Computed values

According to DFT-HSE06, Cu1 Ni1 Pd1 Si1 (I-4m2, No. 119) has an electronic density of states near the Fermi level (within about 0.2 eV) of 0.317 states/eV per atom and a ⟨vF⟩ of 8.156 10⁵ m/s. At the DFT (LDA) level, Cu4 Ni1 Pt5 (P4/mmm, No. 123) shows an electronic density of states near the Fermi level (within about 0.2 eV) of 1.055 states/eV per atom, a spin polarisation of the electronic states near the Fermi level of -14.89 % and a largest single-site spin moment (m_max) of 0.630 μ_B. According to PBEsol+D3(BJ), RbCuCl3 (I4/mcm) has an electronic density of states near the Fermi level (within about 0.2 eV) of 0.190 states/eV per atom. According to GAM, S1 Sb1 Zn1 (Pmn2₁, No. 31) has an electronic density of states near the Fermi level (within about 0.2 eV) of 0.120 states/eV per atom. According to DFT-r2SCAN, ordered In₀.₇₅Ga₀.₂₅As (I4/mmm, No. 139) has an electronic density of states near the Fermi level (within about 0.2 eV) of 0.536 states/eV per atom. At the DFT-PBEsol level, a (100) slab of Fe3 Ni2 Pt1 (Cmmm, No. 65) (film 3.6 angstroms in thickness) shows an electronic density of states near the Fermi level (within about 0.2 eV) of 0.945 states/eV per atom, a spin polarisation of the electronic states near the Fermi level of -61.66 % and a largest single-site spin moment (m_max) of 2.959 μ_B. At the AM05 level, Mo1 Ni1 Ti2 (Fm-3m, No. 225) (cell parameters taken from Ti₂MoAl) shows an electronic density of states near the Fermi level (within about 0.2 eV) of 0.579 states/eV per atom, a ⟨vF⟩ of 3.126 10⁵ m/s and a largest single-site spin moment (m_max) of 0.000 μ_B. At the r2SCAN+SOC level, Ca1 Ge2 Rh2 (I4/mmm, No. 139) shows an electronic density of states near the Fermi level (within about 0.2 eV) of 0.292 states/eV per atom. At the MS-PBEl level, Mo1 N4 Ta2 W1 (P3m1, No. 156) shows an electronic density of states near the Fermi level (within about 0.2 eV) of 0.310 states/eV per atom. At the DFT-PBEsol level, a thin (100)-oriented layer of Ca3 Mg2 Zn2 (thickness t ≈ 11 Å (ordered-cell indices)) shows an electronic density of states near the Fermi level (within about 0.2 eV) of 0.864 states/eV per atom. According to r2SCAN+rVV10, Mn2 Te6 Ti1 (C2/m, No. 12) (strained +1.5% in shear between [010] and [001]) has an electronic density of states near the Fermi level (within about 0.2 eV) of 0.503 states/eV per atom, a spin polarisation of the electronic states near the Fermi level of 42.88 % and a largest single-site spin moment (m_max) of 3.398 μ_B. At the DFT-PBEsol level, Ir1 Te6 V2 (C2/m, No. 12) shows an electronic density of states near the Fermi level (within about 0.2 eV) of 0.620 states/eV per atom, a spin polarisation of the electronic states near the Fermi level of 44.58 % and a largest single-site spin moment (m_max) of 1.492 μ_B. According to OFR2, Al3 Ni2 Ta1 (Cmmm, No. 65) has an electronic density of states near the Fermi level (within about 0.2 eV) of 0.531 states/eV per atom. At the OFR2 level, Al2 C2 Cr3 Mo1 (P3m1, No. 156) (ε_biax = +1% in the (10-10) plane, all other strains zero) shows an electronic density of states near the Fermi level (within about 0.2 eV) of 0.769 states/eV per atom. At the DFT (LDA) level, Ru2AlSi (Fm-3m) (+1% uniaxial strain along [110], other dimensions held) shows an electronic density of states near the Fermi level (within about 0.2 eV) of 0.447 states/eV per atom and a ⟨vF⟩ of 5.905 10⁵ m/s. At the revTPSS level, Mo2CuCo5 (Amm2) (remark: doubtful: a missing or small moment may come from starting with too little spin, or none) shows an electronic density of states near the Fermi level (within about 0.2 eV) of 0.796 states/eV per atom.